DFT results

Formula, Symmetry, Functional, Remark, Result
CaScNi₂Al₄, Amm2, PET-OMat-S (machine-learned potential), -, volume of the unit cell 273.1 Å³; number of formula units Z 2
ordered ZnS₀.₆Se₀.₄, R3m, PET-MAD-S 1.6+D3(BJ) (machine-learned potential), -, volume of the unit cell (hexagonal axes) 614.3 Å³; number of atoms in the cell 30; volume per atom 20.48 Å³
hexagonal close-packed Mo, -, EAM (force field), doubtful: it relaxed to a cell whose proportions differ from the given one's by over 8%, volume of the unit cell (2 atoms) 34.95 Å³
CrCu3, I4/mmm, r2SCAN+rVV10, -, volume of the unit cell 97.56 Å³; number of atoms in the cell 8
Na₃ScF₂Cl₄, I4/mmm, r2SCAN, -, volume of the unit cell (20 atoms) 595.9 Å³; volume per atom 29.79 Å³
tetragonal BaTiO3, P4mm, AM05, -, volume of the unit cell (5 atoms) 63.90 Å³
RuPd₃Ni₂Si₃, Amm2, PBEsol, -, volume of the unit cell (Z = 2) 230.6 Å³
K₃Ag₃As₂, R3̄m, PBEsol+D3, -, "volume of the unit cell (hexagonal axes, Z = 3) 615.1 Å³; volume per atom 25.63 Å³"